Q: What does MACE-MPA-0 (machine-learned potential) give for V7Sn [I4/mmm]?
A: The unit cell volume is 228.3 Å³ and the number of formula units Z is 2.

Q: What does DFT-r2SCAN give for K3LiSi4 [Pnma, no. 62]?
A: The unit cell volume is 911.0 Å³, the number of formula units Z is 4 and the volume per atom is 28.47 Å³.

Task: estimate the MACE-MPA-0+D3(BJ) (machine-learned potential) result for Na3Nb2O9Ta [Amm2, no. 38].
Answer: unit cell volume 381.5 Å³, number of atoms in the cell 30 and volume per atom 12.72 Å³

Task: estimate the DFT-PBEsol result for C2NbV [P4/mmm, no. 123].
Answer: unit cell volume 40.04 Å³ and number of atoms in the cell 4

Task: estimate the SevenNet-l3i5 (machine-learned potential) result for BaAg2As2 [I4/mmm].
Answer: unit cell volume 242.8 Å³ and number of atoms in the cell 10

Task: estimate the DFT-HSE06 result for Li6Tc3N6HF2 [P63/mcm].
Answer: unit cell volume (Z = 2) 340.9 Å³

Task: estimate the DFT-r2SCAN result for AgAlMg [Cmcm, no. 63].
Answer: unit cell volume (Z = 8) 432.0 Å³

Q: What does SevenNet-l3i5 (machine-learned potential) give for W2CoNi2Si4 [P3m1] (remark: doubtful: it relaxed to a cell whose proportions differ from the given one's by over 8%)?
A: The unit cell volume is 125.9 Å³ and the number of formula units Z is 1.

Task: estimate the PET-OMat-S (machine-learned potential) result for CaGeZn [P6_3/mmc, no. 194].
Answer: unit cell volume (Z = 2) 130.6 Å³

Q: What does DFT-r2SCAN give for Ge3Ni5 [P6_3/mcm, no. 193]?
A: The unit cell volume (16 atoms) is 196.3 Å³.

Q: What does DFT-r2SCAN give for cubic GaSb?
A: The unit cell volume (8 atoms) is 230.7 Å³.

Q: What does DFT-r2SCAN give for BiInTi2 [P4/nmm, no. 129]?
A: The unit cell volume is 195.8 Å³ and the number of atoms in the cell is 8.